Bi1 Cu3 Gd11 K1 O24 [P1] by HSE06 -> unit cell volume (Z = 1) 556.4 Å³
Ir3 O8 [R-3] by r2SCAN -> unit cell volume (hexagonal axes) 351.8 Å³, number of atoms in the cell 33, volume per atom 10.66 Å³
NaCl-type NaI by PBE -> unit cell volume 278.6 Å³, number of formula units Z 4
Bi1 Sc6 Se3 [P2$_1$/m] by r2SCAN -> unit cell volume (Z = 2) 454.3 Å³
Au1 Pt2 [Fd-3m] by r2SCAN -> unit cell volume (24 atoms) 408.9 Å³
B2 Ca1 Hf1 O6 [R-3] by r2SCAN -> unit cell volume (hexagonal axes) 336.6 Å³, number of formula units Z 3
2H-Au by optB88-vdW -> unit cell volume (2 atoms) 35.93 Å³
K2LiAgCl4 [Imma] by r²SCAN+rVV10 -> unit cell volume 767.0 Å³, number of atoms in the cell 32
Hf5Sn2S12 [C2/m] by r²SCAN+rVV10 -> unit cell volume (Z = 2) 892.6 Å³, volume per atom 23.49 Å³
Ni2FeOF5 [I41md] by r²SCAN+U -> unit cell volume (Z = 8) 801.4 Å³, volume per atom 11.13 Å³
Pt1 Ru1 W1 [P4/nmm] by HSE06 -> unit cell volume (6 atoms) 88.21 Å³, volume per atom 14.70 Å³
Ba2 Cd1 Sn2 Zn1 [C2/m] by PBEsol -> unit cell volume 760.2 Å³, number of formula units Z 4, volume per atom 31.68 Å³
Co1 Ga2 Ge1 Ni2 [Cmmm] by r2SCAN -> unit cell volume (Z = 2) 165.1 Å³
Ge3 Mo5 [I4/mcm] by PBE -> unit cell volume (Z = 4) 488.0 Å³
Hf6 Ni1 Sb2 [P-62m] by LDA -> unit cell volume (Z = 1) 175.1 Å³
AgVO2(IO3)2 [Pccn] by PBEsol -> unit cell volume (Z = 16) 2613 Å³
WC-type NbN [P-6m2] by r2SCAN -> unit cell volume 21.72 Å³, number of formula units Z 1
Ba1 La3 Te4 [Cmmm] by r2SCAN -> unit cell volume (Z = 2) 577.8 Å³
Al1 Cu2 In1 Se4 [I-4] by r²SCAN+rVV10 -> unit cell volume 364.0 Å³, number of formula units Z 2
Hf1 O2 [P3$_1$21] by PBEsol -> unit cell volume (9 atoms) 217.5 Å³
As3 O1 P1 S5 [Cm] by r²SCAN+D4 -> unit cell volume (20 atoms) 502.6 Å³
rhombohedral Sb [R-3m] by PBE+D3(BJ) -> unit cell volume (hexagonal axes) 178.8 Å³, number of atoms in the cell 6, volume per atom 29.79 Å³
Al4 As1 P1 S3 [P-6m2] by PBE -> unit cell volume 177.2 Å³, number of formula units Z 1
chalcopyrite ZnGeAs$_2$ [I-42d] by r²SCANh -> unit cell volume (16 atoms) 358.6 Å³, volume per atom 22.41 Å³